compound, symmetry, functional, remark, result
tetragonal UAu₂Ge₂, I4/mmm, r²SCAN, not the ground state, volume of the unit cell (Z = 2) 200.0 Å³; volume per atom 20.00 Å³
Cr5FeIr6, Immm, r²SCAN, -, volume of the unit cell (24 atoms) 323.8 Å³
monoclinic Pt₃Au₂Cu, C2/m, EAM (force field), -, volume of the unit cell 178.9 Å³; number of atoms in the cell 12
NiCu2Al, P4/mmm, optB86b-vdW, -, volume of the unit cell 47.26 Å³; number of atoms in the cell 4; volume per atom 11.82 Å³
tetragonal LaBiO₂Br₂, P4mm, r²SCAN, -, volume of the unit cell (Z = 1) 130.3 Å³; volume per atom 21.72 Å³
rhombohedral NiCoO₂, R-3m, PBEsol, -, volume of the unit cell (hexagonal axes) 111.7 Å³; number of atoms in the cell 12; volume per atom 9.311 Å³
orthorhombic CdZnSSe, Pmm2, PBEsol, -, volume of the unit cell (4 atoms) 93.44 Å³
HfSeTe, P3m1, rev-vdW-DF2, -, volume of the unit cell (Z = 1) 83.57 Å³